Calculated properties

HgMoHf₂ (space group Fm-3m) was studied in r2SCAN, where its volume of the unit cell equals 309.9 Å³ and its number of atoms in the cell equals 16.
BiCdNi (space group F-43m) was studied in r2SCAN+rVV10, where its volume of the unit cell equals 247.2 Å³ and its number of atoms in the cell equals 12.
Within SevenNet-0 (machine-learned potential), W₂VTa (space group Pmmm) is found to have a volume of the unit cell (4 atoms) of 64.06 Å³.
Within PBEsol, Ni₆PtIrSi₈ (space group Pm) is found to have a volume of the unit cell of 200.9 Å³ and a number of formula units Z of 1.
Nb2Mo4IrGa (space group Pm) was studied in PBEsol, where its volume of the unit cell equals 124.2 Å³, its number of atoms in the cell equals 8 and its volume per atom equals 15.53 Å³.
Within r2SCAN, Ga₅N₂P₂As (space group Imm2) is found to have a volume of the unit cell (Z = 2) of 333.1 Å³.
HgK₂Br₃Cl (space group Cm) was studied in r2SCAN+SOC, where its volume of the unit cell equals 461.4 Å³ and its number of atoms in the cell equals 14.
alpha-quartz GeO2 (space group P3221) was studied in rigid-ion Morse (force field), where its volume of the unit cell (Z = 3) equals 149.6 Å³.
Within PBEsol, Hf3Co2Si3 (space group Cmcm) is found to have a volume of the unit cell (Z = 4) of 472.4 Å³ and a volume per atom of 14.76 Å³.
SnMg₄SiO₈ (space group P2/m) was studied in PBEsol, where its volume of the unit cell equals 140.8 Å³ and its number of formula units Z equals 1.
Ni₂Co₃Fe (space group P2/m) was studied in PBEsol, where its volume of the unit cell equals 63.21 Å³, its number of atoms in the cell equals 6 and its volume per atom equals 10.53 Å³.
Within r2SCAN+D3(BJ)+SOC, Ga₂In₂S₃Se (space group R3m) is found to have a volume of the unit cell (hexagonal axes, 24 atoms) of 593.6 Å³.
CrNa₂O₄ (space group Cmcm) was studied in r2SCAN, where its volume of the unit cell equals 378.6 Å³ and its number of formula units Z equals 4.
Within HSE06, sillenite Bi₁₂SiO₂₀ is found to have a volume of the unit cell (66 atoms) of 1051 Å³ and a volume per atom of 15.92 Å³.
Within r2SCAN+rVV10, TiMn₂Te₄ (space group C2/m) is found to have a volume of the unit cell (Z = 2) of 357.4 Å³.
Tm2Ru2Sn (space group P4/mbm) was studied in r2SCAN, where its volume of the unit cell equals 203.8 Å³, its number of formula units Z equals 2 and its volume per atom equals 20.38 Å³.